First-principles data

With r²SCAN, harmonic, we obtain for BaMg₁₁Al (space group C2/m) a r2SCAN ratio of the top to the bottom of the first phonon gap (1 if gapless) of 1, a zero-point energy (ZPE) calculated with r2SCAN of 31.8 meV/atom and a r2SCAN vibrational entropy at 298 K of 421 J/(mol K).